DFT results

DFT (r2SCAN) run on BaMo3O10 in P21/c, (100) surface, ending in 2 O over O finished: tensile surface stress τ averaged over in-plane directions = 0.3 N/m
DFT (r2SCAN) run on SrMg5P4 in P-3m1, (0001) surface, terminated by a half layer of Mg over P finished: tensile surface stress τ averaged over in-plane directions = -1.8 N/m